Computed values

## NiICl4 [C2/c, no. 15]
HSE06 results
maximum absolute local magnetic moment on Ni (atomic-sphere integration): 1.61 Bohr magnetons
maximum absolute local magnetic moment on I (atomic-sphere integration): 0.28 Bohr magnetons

## Ag4CdCl8 [R-3]
HSE06 results
maximum absolute local magnetic moment on Ag (atomic-sphere integration): 0.28 Bohr magnetons
maximum absolute local magnetic moment on Cl (atomic-sphere integration): 0.26 Bohr magnetons